Computed values

We ran PET-OMAD-S (machine-learned potential) on Mg6ZnS2Se5 (space group R3m) and found that its bulk modulus B_0 is 50 GPa.